{"compound": "lithium tantalate (LiTaO₃)", "space_group": "P4/mbm", "method": "PBEsol", "unit cell volume [Å³]": 113.1, "number of atoms in the cell": 10, "volume per atom [Å³]": 11.31}